Calculated properties

At the r2SCAN level, Fe2CoP [I-4] shows a mean Bader charge (Fe) of 0.42 e, a mean Bader charge (Co) of 0.04 e and a mean Bader charge (P) of -0.88 e.